Calculated properties

[r2SCAN] monoclinic NaO₁₂P₄Tb (P2₁/c, No. 14) (remark: 4f levels left out): ΔE_hull = 0.0 meV atom⁻¹, density = 3.64 g/cm³
[r2SCAN] orthorhombic EuS₃Zr (Pnma, No. 62): bulk modulus B0 = 59 GPa